Cr4 O13 Rb2 (P2_1/c, monoclinic) by r²SCAN -> dNN(Cr–O) 1.57 angstrom, dNN(Rb–O) 2.89 angstrom
VB2 in contact with Ge (111) by r²SCAN -> interfacial energy 1.50 J m⁻²
PtS (P42/m) by r²SCAN -> lattice thermal conductivity along the most conductive direction at room temperature (BTE, r2SCAN) 32.77 W/m·K
Sr2ZnSbP (Cmc21) by r²SCAN and r²SCAN+rVV10 (remark: signs depend on the cell's orientation) -> r51 (ionic) -0.33 pm/V, r42 (ionic) 0.31 pm/V, r13 (ionic) 0.03 pm/V, r33 (ionic) -0.28 pm/V, r23 (ionic) -0.40 pm/V
SbAsSe3 (Pnma), interstitial H by DD-RSH-CAM -> (+1/0) defect level above the top of the valence band 0.84 eV, donor ionization energy (+1/0) 0.00 eV
Cu3In2AlO6 (P63/mcm) by r²SCAN+U -> B0 152 GPa
amorphous Sc40O60, Si_Sc defect by HSE (remark: this method failed its lab check; a learned potential made the glass; the carrier often lies away from the defect) -> σ[ε(+1/0)] over sites, level referenced to the VBM 0.20 eV, σ[ε(0/-1)] over sites, level referenced to the VBM 0.50 eV
Ca2 O8 Sn2 Ti1 (C2/m, monoclinic), T/K = 600 by r²SCAN -> third- to second-order force ratio F3/F2 in percent at classical thermal displacements 22, percentage of the inverse lifetime of heat-carrying phonons due to four-phonon collisions 9, percent of lattice heat conduction due to interband phonon tunneling 17